First-principles data

r2SCAN+U predicts that weberite-type Na2MgCrF7 has a NV (300 K) of 1.1e+21 cm⁻³, an E(VB) − E(VB−1) in the spin channel of the valence-band maximum of 0.00 eV and a ΔE to VB top of opposite spin of 2.09 eV.
DFT-HSE06 gives SrCaSSe (R3m) a computed energy gap of 3.13 eV.
MACE-MPA-0 (machine-learned potential) gives TaWCN (Pmn2_1) (remark: doubtful: it relaxed to a cell whose proportions differ from the given one's by over 8%; without LO-TO splitting) a maximum zone-center phonon frequency (no LO-TO splitting) of 545 cm^-1.
DFT-r2SCAN predicts that La3Ag (P4/mmm) has an ε2 at 3 eV excluding the intraband (Drude) term of 8.4 and an ε2 at 5 eV excluding the intraband (Drude) term of 3.9.
DFT-r2SCAN gives Fe-Co-P-B metallic glass (25 at.% Co, 20 at.% P and 16 at.% B, balance Fe) (remark: a learned potential made the glass; this method failed its lab check) a vibrational thermal conductivity κ_vib (300 K) of 0.76 W/m-K.
DFT-HSE06 gives CdIn2GeN4 (Pmn2_1) a computed minimum direct band gap of 1.44 eV.
r2SCAN with HSE06 band edges gives Mg vacancy in Mg6SeS5 (C2/m) (site 8j at 0.24 0.33 0.75) a (2+/−) level relative to the valence band maximum of 0.70 eV, a (2+/−) level's depth below the conduction band minimum of 2.83 eV, a (−/2−) level relative to the valence band maximum of 0.94 eV and a (−/2−) level's depth below the conduction band minimum of 2.59 eV.
DFT-r2SCAN gives Ba3SrSb2O9 (P-3m1) a bulk elastic modulus of 114 GPa.
DFT-r2SCAN predicts that La2MnRh3Ge4 (P-4m2) has a number of 5d electrons per lanthanum atom in filled states of 2.1, a centroid of the occupied La 5d PDOS (EF = 0) of -2.73 eV, a number of 4f electrons per lanthanum atom in filled states of 0.2, a centroid of the occupied La 4f PDOS (EF = 0) of -2.05 eV, a number of 3d electrons per manganese atom in filled states of 5.6 and a centroid of the occupied Mn 3d PDOS (EF = 0) of -3.10 eV.
r2SCAN+rVV10 with HSE06 band edges gives the point defect In_Cd in Mg2CdTe3 (Cc) an unpaired electron count at charge +1 of 0.00, an unpaired electron count at charge 0 of 1 and an unpaired electron count at charge -1 of 0.00.
DFT-r2SCAN predicts that GdFeNi (Imma) has an average volume per atom of 16.2 A^3/atom.
DFT (LDA) predicts that Rh2Pt (100) (Pnma) (10.8 Å film) has a workfunction of 5.11 eV.